First-principles data

crystal, space group, system, functional, remark, result
GeO2, P42/mnm, "As migration by the interstitial mechanism, rutile, charge +5", r²SCAN, -, migration barrier (along [1 0 0]) 1.40 eV; upper bound on the migration barrier (within the (0 0 1) plane) 2.07 eV; upper bound on the migration barrier (in all three dimensions) 2.08 eV
zinc-blende boron arsenide, -, "He_i diffusion, q=0", RPA+ on HSE06's orbitals, this method missed its lab check, migration barrier (in all three dimensions) 1.28 eV
bixbyite indium oxide, -, "Ge_i diffusion, q=+2", HSE, this method missed its lab check, migration barrier (in all three dimensions) 0.89 eV
tetragonal strontium titanate, -, "Cu_i diffusion, q=+1", RPA+ on r²SCAN's orbitals, this method missed its lab check, migration barrier (in all three dimensions) 1.18 eV
polar orthorhombic hafnium oxide, -, "S_i diffusion, q=-2", HSE, this method missed its lab check, migration barrier (along [0 0 1]) 1.16 eV
stannite copper cobalt tin sulfide, -, "migration of the Cu vacancy, ion charge: 1, path: the easiest", r²SCAN on a learned potential's paths, -, migration barrier 0.99 eV
Sr3Au2, R-3, "migration of the Sr vacancy, path: the easiest", r²SCAN on a learned potential's paths, -, migration barrier 1.09 eV
roquesite (copper indium sulfide), -, "Cu_i diffusion, ion charge: 1, path: the easiest", HSE06 on a learned potential's paths, -, migration barrier 0.11 eV
rhombohedral lanthanum aluminate, -, "Cl_i diffusion, q=+1", r²SCAN, this method missed its lab check, migration barrier (in all three dimensions) 1.70 eV
cuprite cuprous oxide, -, "Li_i diffusion, q=+1", r²SCAN, this method missed its lab check, migration barrier (in all three dimensions) 0.10 eV
HfSiO4, I41/amd, "Sb migration by the interstitial mechanism, zircon-type, charge +3", r²SCAN, -, migration barrier (along [0 0 1]) 1.80 eV; upper bound on the migration barrier (in all three dimensions) 2.40 eV
zinc-blende ZnTe, -, "H_i diffusion, q=+1", RPA+ on HSE06's orbitals, this method missed its lab check, migration barrier (in all three dimensions) 0.54 eV
Sr3SmRhO6, R-3c, "migration of the Sr vacancy, ion charge: 2, path: the easiest", HSE06 on a learned potential's paths, -, migration barrier 1.58 eV
fluorite-type calcium fluoride, -, "H_i diffusion, q=-1", r²SCAN, -, migration barrier (in all three dimensions) 0.60 eV
orthorhombic yttrium fluoride, -, "Na_i diffusion, q=+1", r²SCAN, this method missed its lab check, migration barrier (along [0 1 0]) 1.22 eV
ordered ZnSe0.75S0.25, P-43m, "S_i diffusion, path: the easiest", HSE06 on a learned potential's paths, -, migration barrier 0.56 eV
diamond-cubic germanium, -, "Mg_i diffusion, q=+2", RPA+ on HSE06's orbitals, -, migration barrier (in all three dimensions) 0.77 eV
diamond-cubic carbon, -, "Pd_i diffusion, q=0", RPA+ on HSE06's orbitals, "HSE06's own value at that k-point differs by 0.64 eV from that with the cell's usual sampling, so the defect's levels disperse or its state differs", migration barrier (in all three dimensions) 3.85 eV
wurtzite CdSe, P63mc, "Cd migration by the interstitial mechanism, charge: 2, path: the easiest", r²SCAN+rVV10 on a learned potential's paths, -, migration barrier 0.35 eV
ordered crystalline IGZO, -, "F_i diffusion, q=-1", RPA+ on r²SCAN's orbitals, this method missed its lab check, migration barrier (along [0 1 0]) 1.06 eV
wurtzite gallium nitride, -, "Ge_i diffusion, q=+4", HSE, "In r2SCAN a form with the displaced host atom further from the guest, or the host further rearranged, lies up to 0.5 eV below the lowest compact form; this method missed its lab check", migration barrier (within the (0 0 1) plane) 1.86 eV
corundum alumina, -, "Pt_i diffusion, q=+2, unpaired electrons: 2", HSE, "If the spin changes on the way, to 0 unpaired electrons, the barrier in r2SCAN could be as low as 1.50 eV; If the spin changes on the way, to 0 unpaired electrons, the barrier in HSE06 could be as low as 1.47 eV", migration barrier (in all three dimensions) 2.61 eV
Ca6In2O, Fm-3m, "migration of the O vacancy, path: the easiest", r²SCAN on a learned potential's paths, -, migration barrier 2.55 eV
anti-K2NiF4-type Ca4Bi2O, -, "Ca_i diffusion, ion charge: 2, path: the easiest", r²SCAN+rVV10 on a learned potential's paths, -, migration barrier 0.75 eV